Calculated properties

When BeGe2Si3As2 (space group No. 115) is calculated with r²SCAN, the magnetic moment is 0.00 μB/atom.

When Ag5CuF6 (space group P-1) is calculated with r²SCAN, the magnetic moment is 0.08 μB/atom.

We ran r²SCAN on CoIr3 (space group P-6m2) and found that its magnetic moment is 0.00 μB/atom.

When LaMg2MnGaP4 (space group No. 62) is calculated with r2SCAN+rVV10, the magnetic moment is 0.00 μB/atom.

We ran r²SCAN on Ca8Mn15CoP16 (space group P1) and found that its magnetic moment is 0.05 μB/atom.

We ran r2SCAN+U on kieserite-type CoSeO4·H2O and found that its magnetic moment is 0.00 μB/atom.

When double perovskite Sr2MgUO6 is calculated with r2SCAN+rVV10, the magnetic moment is 0.00 μB/atom.

We ran r2SCAN+D3 on Mn2SiO4 (space group Pnma) (remark: D3 may have made this false; in its own antiferromagnetic order) and found that its magnetic moment is 0.00 μB/atom.

When PuIr2Si2 (space group No. 129) is calculated with r²SCAN, the magnetic moment is 0.00 μB/atom.

When Ta6Cr5Mn (space group Immm) is calculated with r²SCAN, the magnetic moment is 0.33 μB/atom.

When TiAuZn4 (space group No. 191) is calculated with r²SCAN, the magnetic moment is 0.00 μB/atom.

When As2Se3 (space group No. 166) is calculated with r2SCAN+rVV10, the magnetic moment is 0.00 μB/atom.

When LiCaCuS2 (space group No. 156) is calculated with r²SCAN, the magnetic moment is 0.00 μB/atom.

When NpPd2Si2 (space group No. 139) ((110)-plane biaxial strain: +3.6%) is calculated with r2SCAN-L (remark: not the ground state), the magnetic moment is 0.77 μB/atom.

When natrochalcite-type NaNi2H3S2O10 is calculated with r2SCAN+U (remark: the magnetic order is undecided), the magnetic moment is 0.22 μB/atom.

We ran r²SCAN on Cs5K3BaTi2O9 (space group No. 2) and found that its magnetic moment is 0.00 μB/atom.

When Cu3PS4 (space group Pmn21) is calculated with r2SCAN+rVV10, the magnetic moment is 0.00 μB/atom.

When the FeCo2Ni2 (11-20) surface (space group No. 160) (3.7 Å slab) is calculated with r²SCAN, the magnetic moment is 1.72 μB/atom.

When VMn2Sn (space group No. 123) is calculated with GGA-PBEsol (remark: doubtful), the magnetic moment is 0.65 μB/atom.

When Ba2CrSbO6 (space group No. 225) (+1.5% equibiaxial strain in (111), other strain components zero) is calculated with PBE0, the magnetic moment is 0.30 μB/atom.

We ran r²SCAN on Ca2NiZn2P3 (space group No. 194) and found that its magnetic moment is 0.04 μB/atom.

When LaFe2CoC (space group No. 123) is calculated with rVV10 (remark: doubtful: the result may owe much to the strain of another method's geometry), the magnetic moment is 0.38 μB/atom.

When In3Zr3TiSe8 (space group No. 166) is calculated with r2SCAN+rVV10, the magnetic moment is 0.00 μB/atom.

We ran r2SCAN+U on Ni3TiSn2(PO4)6 (space group No. 146) and found that its magnetic moment is 0.06 μB/atom.

We ran HSE12 on Li5MnPt6 (space group No. 71) (constrained to the Mg5MnPt6 lattice) and found that its magnetic moment is 0.39 μB/atom.

We ran r²SCAN on Mn2Fe5In (space group I4/mmm) (on the lattice of Mn2Fe5Al) and found that its magnetic moment is 1.90 μB/atom.

We ran r²SCAN on Co4Pd4Pt5 (space group I4/m) and found that its magnetic moment is 0.92 μB/atom.

We ran HSE on the (100) surface of La2Cr2CSi2 (space group I4/mmm) (9.9 Å film) and found that its magnetic moment is 0.58 μB/atom.

When Ta9Ir8AuGa2Ge7 (space group Imm2) is calculated with r²SCAN, the magnetic moment is 0.00 μB/atom.

We ran r²SCAN on Sc2OSe2 (space group No. 12) and found that its magnetic moment is 0.00 μB/atom.

When Cs2LiFe3F12 (space group No. 166) is calculated with r2SCAN+U, the magnetic moment is 0.28 μB/atom.

When C9H14EuN3O10S3 (space group P-1) is calculated with r2SCAN+rVV10, the magnetic moment is 0.15 μB/atom.